DFT results

NaLiGeTeO$_{6}$ (R3, #146), +2% (0001) biaxial strain by PET-MAD-S 1.6 (machine-learned potential) → strain energy 9.728 meV per atom, mean biaxial stress (tension positive) 6.512 GPa